With MACE-MPA-0 (machine-learned potential), we obtain for ZnCd3O8 (R-3) a cell volume (hexagonal axes) of 440.3 Å³, a number of formula units Z of 3 and a volume per atom of 12.23 Å³.

With r2SCAN, we obtain for ordered Ba2Sn0.5Ge0.5Se0.5S3.5 (P1) a cell volume (14 atoms) of 414.0 Å³.

With r2SCAN, we obtain for Co2Al3 (I4/mmm) a cell volume (Z = 2) of 121.9 Å³ and a volume per atom of 12.19 Å³.

Calculations on modderite (CoAs) with SevenNet-0 (machine-learned potential) yield a cell volume (8 atoms) of 107.6 Å³.

With r2SCAN+rVV10, we obtain for CaRhCu (Pnma) a cell volume of 214.4 Å³ and a number of atoms in the cell of 12.

With PET-OMAD-S+D3(BJ) (machine-learned potential), we obtain for InGaSb2 (P3m1) a cell volume of 121.4 Å³ and a number of formula units Z of 1.

With MACE-MPA-0 (machine-learned potential), we obtain for Tl3TaSe4 (I-43m) a cell volume (Z = 2) of 499.9 Å³.

Calculations on Na3CdO(PO4) (Pna21) with r2SCAN yield a cell volume of 514.4 Å³ and a number of formula units Z of 4.

Calculations on B2 CsAu with r2SCAN+D4 yield a cell volume of 76.38 Å³ and a number of atoms in the cell of 2.

Calculations on SrPbCr2O8 (I-4m2) with PET-OMAD-S (machine-learned potential) yield a cell volume (Z = 2) of 368.6 Å³.

Calculations on Si4CSn3 (Cm) with r2SCAN yield a cell volume (16 atoms) of 359.8 Å³ and a volume per atom of 22.49 Å³.

With r2SCAN, we obtain for C15 LaPt2 (Fd-3m) a cell volume of 478.6 Å³ and a number of formula units Z of 8.